Crystal  Symmetry  System  Theory  Result
P21/c As2Se3(010) on Fm-3m PbSe(110)  -  -  r2SCAN+rVV10 with HSE06 band edges  E_v(As2Se3) - E_v(PbSe) -1.17 eV
GeP  P-3m1  -  r2SCAN+rVV10  reflectivity (450 nm) 53 %; reflectivity (550 nm) 52 %; reflectivity (633 nm) 55 %; reflectivity (650 nm) 56 %
ZnSnP2  R3m  -  HSE  V/N 22.8 A^3/atom
Li4Mn3Fe3Sb2O16  #1  -  r2SCAN+U  Li–O nearest-neighbor distance 1.81 Å; Mn–O nearest-neighbor distance 1.88 Å; Fe–O nearest-neighbor distance 1.97 Å; Sb–O nearest-neighbor distance 1.97 Å
Sr2Pd4AuSn3  #115  -  r²SCAN  elastic constant C11 104 GPa; elastic constant C12 58.5 GPa; elastic constant C13 84.7 GPa; elastic constant C33 108 GPa; elastic constant C66 12.5 GPa
MgB9N  #166  (10-11)-oriented surface, outermost layer 3 B, subsurface B, from the bulk band edges  HSE  E_vac − E_CBM 3.09 eV
Ca2MoO5  #5  absolute temperature 300 K  r²SCAN  percentage ratio of third-order to harmonic forces under classical thermal sampling 15; percentage share of four-phonon interactions in the scattering of heat-conducting phonons 8; tunnelling contribution as a percentage of thermal conductivity 5
W2Co3Rh3  #187  -  r²SCAN  W–Co nearest-neighbor distance 2.61 Å; Rh–Rh nearest-neighbor distance 2.62 Å; W–Rh nearest-neighbor distance 2.64 Å